Simulation summary

Compound & Symmetry & Functional & Result \\
\hline
Rb3MoO4(OH) & C2, no. 5 & r²SCAN & unit-cell volume (Z = 4) 756.0 Å³ \\
elemental phosphorus & Cmce, no. 64 & optB86b-vdW & cell volume V 152.0 Å³; number of atoms in the cell 8 \\